DFT results

Co3 Ni1 Si8 (Pm-3m, #221)
functional: r2SCAN
optical absorption per unit volume of a small spherical particle in water between 400 and 700 nm: 11 μm²/μm³
optical absorption per unit volume of a small spherical particle in water between 700 and 1350 nm: 15 μm²/μm³

beta-Si3N4, hole transport
functional: PBEsol on HSE06 bands
remark: The power factor isn't converged with the carriers' mesh of wavevectors
drift mobility μ_a along a at T = 300 K: 150 cm2/V·s
μ_drift (∥ c, 300 K): 84 cm2/V·s

Al2 La5 Sn5 (C2/m, #12)
functional: r2SCAN
plasma frequency: 2.23 eV
v_F,rms: 3.59 ×10⁵ m/s
ρλ: 38.0 ×10⁻¹⁶ Ω m²
ω_p,min: 2.06 eV
largest principal plasma frequency: 2.43 eV
resistivity–mean free path product along the best axis: 31.9 ×10⁻¹⁶ Ω m²

Kr (Fm-3m, #225), external pressure of 8 GPa
functional: BEEF-vdW
onset energy of strong light absorption (abs. coeff. 10/μm): 8.989 eV
reflectivity R(λ = 589 nm): 5.979 %
n(589 nm): 1.647
Im(ñ) at 589 nm: 0.000
n(193 nm): 1.809
Im(ñ) at 193 nm: 0.000
lab value: Kr (solid, Fm-3m) at ambient pressure: refractive index = 1.346 (at 546.1 nm, solid at the triple point)

Ce3 N2 Sb2 (C2/m, #12)
functional: r2SCAN
density of states effective mass for electrons: 7.0 m_e
N_c at 300 K: 4.6e+20 per cm³
energy separation between the two lowest conduction bands: 0.01 eV
hole eff. mass: 1.1 m_e
hole DOS effective mass: 1.9 m_e
effective density of states in the valence band at 300 K: 6.6e+19 per cm³

B7 Cd3 Ti4 Zn1 (P-3m1, #164)
functional: r2SCAN
average volume per atom: 11.9 Å³ per atom

LaNi2In3 (P6/mmm)
functional: r2SCAN
plasma frequency: 2.90 eV
v_F,rms: 3.93 ×10⁵ m/s
ρλ: 25.6 ×10⁻¹⁶ Ω m²
ω_p,min: 2.67 eV
largest principal plasma frequency: 3.31 eV
resistivity–mean free path product along the best axis: 20.8 ×10⁻¹⁶ Ω m²

Te1−xSx (x = 0.253) (P3121, #152), random mixed crystal
functional: r2SCAN+rVV10
average NN distance d(Te–Te): 2.83 Å
average Te–S nearest-neighbor distance: 2.50 Å
average NN distance d(S–S): 2.07 Å

AgCN4H4 (P-1, #2)
functional: r2SCAN+rVV10
elastic modulus c11: 61.5 GPa
elastic modulus c12: 28.2 GPa
elastic modulus c13: 25.2 GPa
elastic modulus c22: 39.4 GPa
elastic modulus c23: 23.5 GPa
elastic modulus c33: 42.0 GPa

shandite Co3InSnS2, Sn vacancy defect (VSn)
functional: r2SCAN with HSE06 band edges
zero-phonon energy for electron capture at a centre of charge +1: 0.37 eV
Franck–Condon relaxation energy on electron trapping by the +1 charge state: 0.06 eV
peak emission energy E_em for electron capture at charge +1 (if radiative): 0.30 eV
photoluminescence linewidth at 300 K for recombination of a conduction-band electron with the defect in charge state +1: 0.14 eV

CaNiMnO(PO4)2 (Pnma)
functional: r2SCAN+U
average volume per atom: 11.6 Å³ per atom

CePS4 (I41/acd)
functional: r2SCAN
calculated E_g (direct): 0.95 eV

Ga3 N5 W1 (P21, #4)
functional: r2SCAN
heat of formation: -0.48 eV per atom

Al2 Pd5 Y1 (I4/mmm, #139), dilute solid solution of scandium
functional: r2SCAN
remark: it replaces Y; with a chemical potential of -2.23 eV for the replaced atom
solution energy referenced to the solute's elemental chemical potential: -2.05 eV

Ge1 K1 S3 Tl1 (C2/m, #12)
functional: r2SCAN+rVV10
E_hull: 0.0 meV/atom
cohesive energy per atom: 3.57 eV per atom
theoretical density: 4.21 g cm⁻³
ΔH_f (incl. SOC): -0.781 eV per atom

Ga4 Mg1 Sc1 (Immm, #71)
functional: r2SCAN
elastic modulus c44: 50.0 GPa
elastic modulus c55: 40.0 GPa
elastic modulus c66: 60.2 GPa

At1 Cl2 Cs1 Cu2 (P21/m, #11)
functional: r2SCAN+rVV10
energy separation between the two highest valence bands: 0.00 eV

RbMnTe2 (I-4m2)
functional: r2SCAN+rVV10
imaginary part of the interband dielectric function at 3 eV: 2.8
imaginary part of the interband dielectric function at 5 eV: 6.2

Mg3RhAl3Si2 (P-62m)
functional: r2SCAN
mean ε2 over 800–2500 nm (interband only, no Drude term): 18

As4 Te3 (C2/m, #12)
functional: PET-OMat-S+D3(BJ) (machine-learned potential)
average volume per atom: 25.0 Å³ per atom

CsCl4 (P21/c)
functional: r2SCAN+rVV10
⟨V_Bader⟩(Cs): 35.8 Å³
⟨V_Bader⟩(Cl): 29.5 Å³

Al2 B6 Co21 (Fm-3m, #225), dilute solid solution of zinc
functional: r2SCAN
zinc heat of solution: -0.17 eV
zinc solution energy E_sol at saturation: -0.06 eV
Zn-induced volume change per dopant atom: 0.9 Å³

chalcopyrite CuGaSe2 (I-42d, #122), hole transport
functional: r2SCAN + spin-orbit coupling
remark: The undoped crystal's own electrons and holes change the coefficient by 10 μV/K or more up to 10¹⁸ per cm³ at 600 K and up to 10¹⁹ at 900 K, and the second set's often at heavier doping and lower temperature too. Those values, of which some even have their sign reversed, hang on the gap, and on giving electrons and holes the same relaxation time. r2SCAN usually makes a gap too narrow. HSE06 gives these bands a gap of 1.30 eV
Seebeck coefficient α for a doping density of 1e+18/cm³ at 300 K: 468 μV K⁻¹
Seebeck coefficient α for a doping density of 1e+19/cm³ at 300 K: 284 μV K⁻¹
Seebeck coefficient α for a doping density of 1e+20/cm³ at 300 K: 148 μV K⁻¹
Seebeck coefficient α for a doping density of 1e+21/cm³ at 300 K: 67 μV K⁻¹

Ag2 Ba1 S4 Si1 (I-42m, #121)
functional: r2SCAN
theoretical density: 4.58 g cm⁻³
E_hull (compound itself excluded from the hull): -26 meV/atom
cohesive energy per atom: 4.10 eV per atom

Na4Co7(PO4)6 (Cm)
functional: HSE06
calculated E_gap: 4.10 eV

Mg1 Pb2 Se4 Sn1 (P2/m, #10)
functional: PBEsol
average volume per atom: 25.9 Å³ per atom

chalcopyrite CuGaTe2 (I-42d), +1% uniaxial strain along [110], other dimensions held
functional: PBEsol
calculated minimum direct energy gap: 0.292 eV
lab value: unstrained CuGaTe2 (chalcopyrite, I-42d): band gap = 1.23 eV

Br1 Te1 Tl3 (C2/m, #12), in the Tl3TeCl lattice
functional: r2SCAN+SOC
calculated minimum direct energy gap: 0.856 eV

F6 Mg1 Sn1 Zn1 (P312, #149), (10-11)-oriented surface, terminated by F over F and Zn, from the bulk band edges
functional: HSE06
surface electron affinity (EA): 2.41 eV

Ge6 Hf4 Ir7 (Im-3m, #229)
functional: r2SCAN
Re(ε) at 633 nm: 20
imaginary part of the dielectric function at 633 nm: 16

Ga3 Ir4 V1 (I4/mmm, #139), iridium-193 Mössbauer spectra
functional: r2SCAN
Ir isomer shift δ (vs. Ir metal): -0.36 mm/s

Cr1 Ga1 Rh1 (P3m1, #156)
functional: MACE-MPA-0 (machine-learned potential)
incompressibility: 155 GPa